AgCu2PS4 [I-42m], Cl on S's site, in the growth that favours it most
functional: r2SCAN with HSE06 band edges
defect formation energy E^f for a mid-gap Fermi level: 1.36 eV

AgZnGaS3 [Cm], Ga-on-Zn antisite defect, in the growth that favours it most
functional: r2SCAN with HSE06 band edges
defect formation energy E^f for a mid-gap Fermi level: 0.31 eV

lanthanum oxyselenide (La2O2Se) [P-3m1], O-on-Se antisite defect, in the growth that favours it most
functional: r2SCAN with HSE06 band edges
remark: further charges may be stable
defect formation energy E^f for a mid-gap Fermi level: 0.72 eV

strontium gallate (SrGa2O4) [P21], Sr-on-Ga antisite defect, site 2a at 0.27 0.34 0.2, in the growth that favours it most
functional: r2SCAN with HSE06 band edges
remark: further charges may be stable
defect formation energy E^f for a mid-gap Fermi level: 2.78 eV

β-SeO2 [Pmc21], interstitial H, in the growth that favours it most
functional: r2SCAN+rVV10 with HSE06 band edges
remark: The perfect crystal gains by a distortion that a defect or a carrier set off in another calculation, so it is probably unstable at 0 K, and these numbers are for the undistorted form
defect formation energy E^f for a mid-gap Fermi level: 0.66 eV

Ag3BiO3 [I41], Ag-on-Bi antisite defect, site 8b at 0.1 0.78 0.63, in equilibrium with the phases into which the crystal would decompose
functional: r2SCAN with HSE06 band edges
defect formation energy E^f for a mid-gap Fermi level: 0.58 eV

YCuSe2 [C2/m], As on Se's site, site 4i at 0.38 0 0.71, in the growth that favours it most
functional: r2SCAN with HSE06 band edges
defect formation energy E^f for a mid-gap Fermi level: 1.07 eV

ordered Ge0.3125Si0.6875 [P1], Si vacancy defect, site 1a at 1.0 0.5 0.5, in the growth that favours it most
functional: r2SCAN with HSE06 band edges
remark: further charges may be stable
defect formation energy E^f for a mid-gap Fermi level: 3.13 eV

magnesium chromate(VI) (MgCrO4) [Cmcm], Mg vacancy defect, in equilibrium with the phases into which the crystal would decompose
functional: r2SCAN with HSE06 band edges
remark: further charges may be stable
defect formation energy E^f for a mid-gap Fermi level: 4.15 eV

Cu2TiSe3 [C2/m], interstitial Ti, in the growth that favours it most
functional: r2SCAN with HSE06 band edges
remark: further charges may be stable
defect formation energy E^f for a mid-gap Fermi level: 1.68 eV

holmium(III) arsenate (HoAsO4) [I41/amd], F substituting for O, in the growth that favours it most
functional: r2SCAN with HSE06 band edges
defect formation energy E^f for a mid-gap Fermi level: 1.23 eV

3R-moly disulfide, H interstitial, in the growth that favours it most
functional: r2SCAN+rVV10 with HSE06 band edges
defect formation energy E^f for a mid-gap Fermi level: 2.06 eV

AgCd2AlS4 [I-42m], Cd vacancy defect, in the growth that favours it most
functional: r2SCAN with HSE06 band edges
defect formation energy E^f for a mid-gap Fermi level: 1.71 eV

Ba8In8O19 [Cm], O vacancy, site 4b at 0.22 0.11 0.26, in the growth that favours it most
functional: r2SCAN with HSE06 band edges
remark: further charges may be stable; Its formation energy is below zero at every Fermi level, so either the crystal takes up this defect in bulk, or a competing phase that would limit it isn't listed
defect formation energy E^f for a mid-gap Fermi level: -0.12 eV

Ba7Zr(BO3)6 [R-3], B vacancy defect, in the growth that favours it most
functional: r2SCAN with HSE06 band edges
defect formation energy E^f for a mid-gap Fermi level: 2.02 eV

Sm2O2(CN2) [P-3m1], Mg substituting for Sm, in the growth that favours it most
functional: r2SCAN with HSE06 band edges
remark: further charges may be stable
defect formation energy E^f for a mid-gap Fermi level: 2.18 eV

GaGeO3 [P-31m], O vacancy defect, in the growth that favours it most
functional: r2SCAN with HSE06 band edges
defect formation energy E^f for a mid-gap Fermi level: 1.44 eV

zinc gallium sulfide (ZnGa2S4) [P-42m], Ga vacancy defect, in the growth that favours it most
functional: r2SCAN with HSE06 band edges
remark: further charges may be stable
defect formation energy E^f for a mid-gap Fermi level: 2.23 eV

B1 lead monotelluride, interstitial Te, in the growth that favours it most
functional: r2SCAN+rVV10 with HSE06 band edges
remark: further charges may be stable
defect formation energy E^f for a mid-gap Fermi level: 2.23 eV

titanium(IV) oxide(B) [C2/m], Li interstitial, in the growth that favours it most
functional: r2SCAN with HSE06 band edges
remark: further charges may be stable
defect formation energy E^f for a mid-gap Fermi level: -1.40 eV

24R-carborundum, Ti substituting for Si, site 3a at 0 0 0.29, in the growth that favours it most
functional: r2SCAN with HSE06 band edges
defect formation energy E^f for a mid-gap Fermi level: 2.43 eV

strontium metaborate (SrB2O4) [Pbcn], Si substituting for B, in the growth that favours it most
functional: r2SCAN with HSE06 band edges
defect formation energy E^f for a mid-gap Fermi level: 1.32 eV

AuGeAs [C2], P substituting for As, in the growth that favours it most
functional: r2SCAN with HSE06 band edges
defect formation energy E^f for a mid-gap Fermi level: 0.20 eV

zinc-blende GaAs [F-43m], K on Ga's site, in the growth that favours it most
functional: r2SCAN with HSE06 band edges
remark: further charges may be stable
defect formation energy E^f for a mid-gap Fermi level: 3.69 eV

YCuTe2 [P3m1], Ho substituting for Y, in the growth that favours it most
functional: r2SCAN+rVV10 with HSE06 band edges
defect formation energy E^f for a mid-gap Fermi level: 0.05 eV

gamma-magnesium orthogermanate, interstitial Mg, in the growth that favours it most
functional: r2SCAN with HSE06 band edges
remark: further charges may be stable
defect formation energy E^f for a mid-gap Fermi level: 3.83 eV

tetragonal scheelite bismuth vanadium tetraoxide, O vacancy defect, in the growth that favours it most
functional: r2SCAN with HSE06 band edges
remark: further charges may be stable
defect formation energy E^f for a mid-gap Fermi level: -0.47 eV

LaV2O6(IO3) [Pbcm], Cl substituting for O, site 4d at 0.48 1.0 0.25, in equilibrium with the phases into which the crystal would decompose
functional: r2SCAN with HSE06 band edges
remark: further charges may be stable
defect formation energy E^f for a mid-gap Fermi level: 2.30 eV

Cu2Al2SeS3 [C2], F on S's site, site 4c at 0.25 0.27 0.74, in the growth that favours it most
functional: r2SCAN with HSE06 band edges
defect formation energy E^f for a mid-gap Fermi level: 2.06 eV

antifluorite dicalcium germanide, Cr substituting for Ca, in the growth that favours it most
functional: r2SCAN with HSE06 band edges
defect formation energy E^f for a mid-gap Fermi level: 1.77 eV

tetragonal barium tungsten oxide, F substituting for O, in the growth that favours it most
functional: r2SCAN with HSE06 band edges
defect formation energy E^f for a mid-gap Fermi level: 0.61 eV

Ca3Si8P14 [P21/c], Ca vacancy defect, site 4e at 0.33 0.15 0.83, in the growth that favours it most
functional: r2SCAN with HSE06 band edges
remark: further charges may be stable
defect formation energy E^f for a mid-gap Fermi level: 1.32 eV